Calculated properties

bromellite (beryllium oxide), biaxial ε$_{∥}$ = -0.75%, (11$\bar{2}$0) plane / PET-MAD-S 1.6+D3(BJ) (machine-learned potential) / ΔE vs. the undeformed cell 1.305 meV/atom / mean in-plane stress σ$_{∥}$ (positive = tensile) -4.042 GPa